{"formula": "AgSb", "sg": "P-6m2, #187", "xc": "r²SCAN", "lowest optical phonon frequency at Γ (imaginary shown as negative) [cm^-1]": 43.59}
{"formula": "Ta2NbBr2Cl5", "sg": "C2/m", "xc": "HSE", "calculated smallest direct gap [eV]": 1.50}
{"formula": "GaP", "case": "+2.4% biaxial strain in the (001) plane, other dimensions held", "xc": "revPBE", "hole effective mass (harmonic mean over directions) [m_0]": 0.198, "experiment": "unstrained GaP (sphalerite, F-43m): hole mass 0.67 m_e"}
{"formula": "NaTlSe", "sg": "Pnma, #62", "xc": "r²SCAN", "calculated smallest direct gap [eV]": 0.97}
{"formula": "AuSiP", "sg": "R3m, #160", "xc": "optB86b-vdW", "atomic volume [A^3/atom]": 20.3}
{"formula": "antifluorite Li2Se", "sg": "Fm-3m", "case": "-2% biaxial strain in the (111) plane", "xc": "PBE0", "calculated E_gap [eV]": 4.80}
{"formula": "BeZnS2", "sg": "P-4m2, #115", "case": "+1% uniaxial strain along [100], other dimensions held", "xc": "r²SCAN", "hole effective mass (harmonic mean over directions) [m_0]": 0.463, "total energy per atom referenced to zero strain [meV/atom]": 0.785, "uniaxial stress (tension positive) [GPa]": 1.560}
{"formula": "rock-salt MgS", "xc": "GW (G₀W₀@PBE)", "calculated E_gap [eV]": 4.24}
{"formula": "BeSO4", "sg": "I-4", "case": "-1.2% biaxial strain in the (001) plane", "xc": "LDA", "me* [m_0]": 0.61}
{"formula": "α-CaAlF5", "xc": "r²SCAN", "electronic dielectric constant": 1.96}
{"formula": "Mg3In2O6", "sg": "C2/m, #12", "xc": "HSE", "ΔEf [eV per atom]": -2.18}
{"formula": "TiMnSnSb", "sg": "P3m1, #156", "xc": "r2SCAN+rVV10", "mass density [g cm⁻³]": 6.70, "cohesion energy [eV per atom]": 3.91, "total density of states (TDOS) at EF [per eV per atom]": 0.546}